Compound; Space group; Functional; Result
Mg8Ir2Cu; C2/m; DFT-r2SCAN; "energy above the convex hull 71 meV/atom; E_coh 3.11 eV per atom; DOS at EF 0.34 per eV per atom; bare Sommerfeld coefficient 8.9 mJ/(mol K²); D_calc 5.46 g/cc; formation energy with SOC -0.205 eV per atom"
Rb₄RhTeCl₁₂; P4/mmm; r²SCAN+rVV10; "energy above the convex hull 0.0 meV/atom; E_coh 3.07 eV per atom; DOS at EF 0.40 per eV per atom; bare Sommerfeld coefficient 17.1 mJ/(mol K²); D_calc 3.38 g/cc; formation energy with SOC -1.544 eV per atom"
Fe15GaGe4; P4/mmm; DFT-r2SCAN; "energy above the convex hull 0.0 meV/atom; E_coh 4.50 eV per atom; DOS at EF 0.38 per eV per atom; bare Sommerfeld coefficient 17.8 mJ/(mol K²); D_calc 8.13 g/cc"
MoCrGa; I4mm; DFT-r2SCAN; "energy above the convex hull 142 meV/atom; E_coh 3.99 eV per atom; DOS at EF 0.30 per eV per atom; bare Sommerfeld coefficient 2.10 mJ/(mol K²); D_calc 8.46 g/cc"
Ca-Ni-Sn compound Ca₂Ni₃Sn₅; Cmc2₁; DFT-r2SCAN; "energy above the convex hull 28 meV/atom; E_coh 3.85 eV per atom; DOS at EF 0.29 per eV per atom; bare Sommerfeld coefficient 6.8 mJ/(mol K²); D_calc 6.97 g/cc; formation energy with SOC -0.402 eV per atom"
Mg3IrIn; P21/m; DFT-r2SCAN; "energy above the convex hull 37 meV/atom; E_coh 3.22 eV per atom; DOS at EF 0.37 per eV per atom; bare Sommerfeld coefficient 4.40 mJ/(mol K²); D_calc 6.87 g/cc; formation energy with SOC -0.278 eV per atom"
Ca-Cu-Ga compound Ca₂Cu₂Ga; C2/c; DFT-r2SCAN; "energy above the convex hull 12 meV/atom; E_coh 3.24 eV per atom; DOS at EF 0.57 per eV per atom; bare Sommerfeld coefficient 6.65 mJ/(mol K²); D_calc 4.49 g/cc"
potassium nickel protactinium telluride KNiPaTe₃; P2₁/m; r²SCAN+rVV10; "energy above the convex hull 60 meV/atom; E_coh 4.26 eV per atom; DOS at EF 0.33 per eV per atom; bare Sommerfeld coefficient 4.62 mJ/(mol K²); D_calc 6.24 g/cc; formation energy with SOC -0.899 eV per atom"
BaCuZnSn2; I-4m2; DFT-r2SCAN; "energy above the convex hull 60 meV/atom; E_coh 3.19 eV per atom; DOS at EF 0.33 per eV per atom; bare Sommerfeld coefficient 3.95 mJ/(mol K²); D_calc 6.75 g/cc; formation energy with SOC -0.402 eV per atom"
Y-Sc-Au-In compound YSc₂Au₄In; R3̄m; DFT-r2SCAN; "energy above the convex hull 96 meV/atom; E_coh 4.31 eV per atom; DOS at EF 0.46 per eV per atom; bare Sommerfeld coefficient 8.64 mJ/(mol K²); D_calc 10.97 g/cc; formation energy with SOC -0.796 eV per atom"
Ni₆SiB₂; Immm; DFT-r2SCAN; "energy above the convex hull 25 meV/atom; E_coh 5.35 eV per atom; DOS at EF 0.54 per eV per atom; bare Sommerfeld coefficient 11.43 mJ/(mol K²); D_calc 7.93 g/cc"
HfTa5B4; P4/m; DFT-r2SCAN; "energy above the convex hull 67 meV/atom; E_coh 7.75 eV per atom; DOS at EF 0.33 per eV per atom; bare Sommerfeld coefficient 7.8 mJ/(mol K²); D_calc 14.6 g/cc; formation energy with SOC -0.660 eV per atom"